Computed values

Crystal; Space group; Method; Ps [μC/cm2]; Upper limit of the energy barrier to polarisation reversal [meV atom⁻¹]
monoclinic Sr2V3O9; Cc, #9; r²SCAN+U; 18.0; 12.1